{"formula": "TiFePd14", "sg": "P4/mmm", "xc": "r²SCAN + SOC", "orbital moments (spins along c, Ti) [μB]": -0.003, "orbital moments (spins along a, Ti) [μB]": -0.002}
{"formula": "FeCoIrZn", "sg": "F-43m", "xc": "r²SCAN + SOC", "orbital moments (spins along a, Fe) [μB]": 0.071, "orbital moments (spins along a, Co) [μB]": 0.037, "orbital moments (spins along a, Ir) [μB]": 0.021, "orbital moments (spins along a, Zn) [μB]": 0.004}